According to PET-OMat-S+D3(BJ) (machine-learned potential), tetragonal tungsten bronze K3Li2Nb5O15 (P4/mbm, no. 127) (+3% equibiaxial strain in (110), other strain components zero) has an E_strain of 26.99 meV atom⁻¹ and an average in-plane stress (σxx + σyy)/2 (tensile > 0) of 10.26 GPa.
At the MACE-MPA-0 (machine-learned potential) level, tetragonal Sc3InN4 (P4/mmm, no. 123) (ε_[001] = +1.5%, uniaxial) shows an E_strain of 2.101 meV atom⁻¹ and a uniaxial normal stress (compression negative) of 3.655 GPa.
According to r²SCAN, Ga4PAsSb2 (Cm) (+2.25% shear strain between [001] and [010]) has an E_strain of 1.656 meV atom⁻¹ and a shearing stress of 0.949 GPa.
At the vdW-DF-cx level, Cs2ZrCl6 (P-3m1) (+1.5% uniaxial strain along [1-100], other dimensions held) shows an E_strain of 0.344 meV atom⁻¹ and a uniaxial normal stress (compression negative) of 0.450 GPa.
At the GGA-PBEsol level, tetragonal CdPb4Se5 (I4/mmm, no. 139) (-1% isotropic strain within the (110) plane) shows an E_strain of 2.550 meV atom⁻¹ and an average in-plane stress (σxx + σyy)/2 (tensile > 0) of -1.541 GPa.
At the SevenNet-0 (machine-learned potential) level, HfTaNbC3 (Imm2) (-0.5% uniaxial strain along [100]) shows an E_strain of 0.280 meV atom⁻¹ and a uniaxial normal stress (compression negative) of -1.538 GPa.
At the HSE level, tetragonal InGaTe2 (I4/mcm, no. 140) (ε_[100] = -0.5%, uniaxial) shows an E_strain of 0.077 meV atom⁻¹ and a uniaxial normal stress (compression negative) of -0.161 GPa.
At the N12 level, alpha-Mg2V2O7 (-3% [010] uniaxial strain, lateral dimensions fixed) shows an E_strain of 6.570 meV atom⁻¹ and a uniaxial normal stress (compression negative) of -5.590 GPa.
At the GGA-PBEsol level, tetragonal TiAu4 (I4/m, no. 87) (ε_[110] = -1.5%, uniaxial) shows an E_strain of 1.458 meV atom⁻¹ and a uniaxial normal stress (compression negative) of -1.634 GPa.
According to PET-MAD-S 1.6+D3(BJ) (machine-learned potential), orthorhombic Y4Se3SCl4 (Fmm2, no. 42) (+2.25% [100]/[001] shear strain) has an E_strain of 0.297 meV atom⁻¹ and a shearing stress of 0.155 GPa.
According to GGA-PBEsol, Li2O (P42/mnm) (+0.75% uniaxial strain along [100]) has an E_strain of 0.017 meV atom⁻¹ and a uniaxial normal stress (compression negative) of 0.082 GPa.
At the DFT-LDA level, cubic perovskite KTaO3 (ε_[110] = +1%, uniaxial) shows an E_strain of 1.182 meV atom⁻¹ and a uniaxial normal stress (compression negative) of 3.047 GPa.
At the GGA-PBEsol level, BaMgAg2V2O8 (P-3) (+1.5% uniaxial strain along [1-100]) shows an E_strain of 0.883 meV atom⁻¹ and a uniaxial normal stress (compression negative) of 1.421 GPa.
According to N12, orthorhombic In2AlBAs4 (Amm2, no. 38) (+1.5% isotropic strain within the (001) plane) has an E_strain of 3.091 meV atom⁻¹ and an average in-plane stress (σxx + σyy)/2 (tensile > 0) of 1.515 GPa.
At the EAM (force field) level, ZrAu4 (I4/m) (-1% biaxial strain in the (001) plane) shows an E_strain of 0.173 meV atom⁻¹ and an average in-plane stress (σxx + σyy)/2 (tensile > 0) of -0.214 GPa.
At the r²SCAN level, CsAuF6 (R-3m) (+1% biaxial strain in the (0001) plane, other dimensions held) shows an E_strain of 0.461 meV atom⁻¹ and an average in-plane stress (σxx + σyy)/2 (tensile > 0) of 0.381 GPa.
At the GGA-PBEsol level, monoclinic AgTaO3 (C2/m, no. 12) (+1.6% isotropic strain within the (010) plane) shows an E_strain of 3.949 meV atom⁻¹ and an average in-plane stress (σxx + σyy)/2 (tensile > 0) of 2.720 GPa.
According to MACE-MPA-0 (machine-learned potential), NaTbSe2 (R-3m) (+3% biaxial strain in the (11-20) plane) has an E_strain of 10.52 meV atom⁻¹ and an average in-plane stress (σxx + σyy)/2 (tensile > 0) of 2.039 GPa.
According to CHGNet 0.3.0 (machine-learned potential), orthorhombic Sc2GaN3 (Immm, no. 71) (+1.2% isotropic strain within the (001) plane) has an E_strain of 2.531 meV atom⁻¹ and an average in-plane stress (σxx + σyy)/2 (tensile > 0) of 3.164 GPa.
At the EAM (force field) level, A15 Ta3Au (Pm-3n, no. 223) (ε_[110] = -2.4%, uniaxial) shows an E_strain of 3.783 meV atom⁻¹ and a uniaxial normal stress (compression negative) of -2.587 GPa.
According to PET-MAD-S 1.6 (machine-learned potential), tetragonal Fr2PdF5 (P4/mmm, no. 123) (-1% isotropic strain within the (001) plane) has an E_strain of 0.568 meV atom⁻¹ and an average in-plane stress (σxx + σyy)/2 (tensile > 0) of -0.418 GPa.
At the GGA-PBEsol level, monoclinic In2PbBr2I2 (C2/m, no. 12) (+2.4% equibiaxial strain in (100), other strain components zero) shows an E_strain of 4.728 meV atom⁻¹ and an average in-plane stress (σxx + σyy)/2 (tensile > 0) of 0.799 GPa.
According to OFR2, orthorhombic BaS3 (Aea2, no. 41) (+2.4% [010] uniaxial strain, lateral dimensions fixed) has an E_strain of 2.397 meV atom⁻¹ and a uniaxial normal stress (compression negative) of 1.286 GPa.
At the MACE-MPA-0 (machine-learned potential) level, tetragonal Ti4Zn (I4/mmm, no. 139) (-1.2% isotropic strain within the (100) plane) shows an E_strain of 3.063 meV atom⁻¹ and an average in-plane stress (σxx + σyy)/2 (tensile > 0) of -2.484 GPa.
According to r²SCAN, tetragonal CdZn3Se4 (P-4m2, no. 115) (-1.5% isotropic strain within the (110) plane) has an E_strain of 2.458 meV atom⁻¹ and an average in-plane stress (σxx + σyy)/2 (tensile > 0) of -1.104 GPa.
According to PET-MAD-S 1.6 (machine-learned potential), A15 V3Ge (Pm-3n) (+3% uniaxial strain along [110], other dimensions held) has an E_strain of 8.821 meV atom⁻¹ and a uniaxial normal stress (compression negative) of 6.938 GPa.
According to MACE-MPA-0 (machine-learned potential), tetragonal Ta5Mn3 (P4/mmm, no. 123) (ε_[001] = +2.25%, uniaxial) has an E_strain of 6.421 meV atom⁻¹ and a uniaxial normal stress (compression negative) of 5.755 GPa.
According to r2SCAN+D3(BJ), orthorhombic RbBeCl3 (Cmc2_1, no. 36) (ε_[001] = +2.4%, uniaxial) has an E_strain of 1.834 meV atom⁻¹ and a uniaxial normal stress (compression negative) of 0.939 GPa.
According to SevenNet-l3i5 (machine-learned potential), tetragonal Sc3AlN4 (I4/mmm, no. 139) (-0.5% isotropic strain within the (001) plane) has an E_strain of 0.684 meV atom⁻¹ and an average in-plane stress (σxx + σyy)/2 (tensile > 0) of -2.035 GPa.
At the r²SCAN level, tetragonal TiVO4 (I4_1md, no. 109) (ε_[100] = +2%, uniaxial) (remark: doubtful: the reference from which the result counts may be unsound) shows an E_strain of 3.787 meV atom⁻¹.
At the GGA-PBEsol level, orthorhombic VTe (Cmcm, no. 63) (ε_[100] = +1.2%, uniaxial) shows an E_strain of 0.994 meV atom⁻¹ and a uniaxial normal stress (compression negative) of 1.305 GPa.
At the PET-OMat-S (machine-learned potential) level, Cd3HgTe4 (R3m) (+1.5% uniaxial strain along [1-100]) shows an E_strain of 0.935 meV atom⁻¹ and a uniaxial normal stress (compression negative) of 0.558 GPa.